DFT results

In2Pd5Ca (space group I4/mmm); r2SCAN; formation energy -0.6 eV/atom
NaMg4Bi3 (space group R-3m); r²SCAN+rVV10; formation energy -0.4 eV/atom
ZrSeTe (space group P2_1/m); rev-vdW-DF2; formation energy -1.1 eV/atom